With r²SCAN, we obtain for the Ca-Pd-Au compound Ca8PdAu2 (Cm, No. 8) a DOS(E_F) (with SOC) of 0.67 per eV per atom.
Calculations on the (110) surface of VRh (Cmmm) with r²SCAN yield a surface energy per unit area of 2.43 J m-2.
With r2SCAN+rVV10, we obtain for SiSe2 (I4/mcm, No. 140) a conduction-band density-of-states effective mass of 0.58 m0, a CB effective density of states at 300 K of 1.1e+19 cm⁻³, a gap to the next-higher conduction band of 1.56 eV, a m_h of 1.5 m0, a density of states effective mass of holes of 1.5 m0 and a hole effective density of states (Nv) at 300 K of 4.7e+19 cm⁻³.
With r2SCAN+rVV10 with HSE06 band edges, we obtain for a Pd(001)/diamond-type C(001) stack a φ_Bn of 4.21 eV.
Calculations on Sc5SnSe4 (scandium tin selenide) (I4/m, No. 87) with r²SCAN (remark: metallic, and in good metals electrons carry most of the heat) yield a B/G ratio of 1.71, a longitudinal elastic wave velocity (v_l) of 5.29 km/s, a v_t of 3.03 km/s, an average sound speed v_avg of 3.37 km/s, a characteristic Debye temperature Θ of 361 K and a minimum lattice thermal conductivity κ_min of 0.82 W/m-K.
Calculations on InAl5As6 (indium aluminum arsenide) (Pm, No. 6) with r²SCAN yield a heat of formation of -0.58 eV per atom.
Calculations on a substitutional magnesium impurity at the lanthanum site (MgLa) in LaY7O12 (lanthanum yttrium oxide) (C2/c, No. 15) with r2SCAN with HSE06 band edges yield an emission FWHM at 300 K for electron capture in charge state 0 of 0.65 eV.
With r2SCAN+SOC, we obtain for Tl2Ag2SnTe4 (thallium silver tin telluride) (Fmm2, No. 42) a SOC-induced valence-band spin splitting of 13 meV, a coefficient α of the SOC-induced valence-band spin splitting of 0.30 eV Å and a magnitude of the conduction-band spin splitting of 14 meV.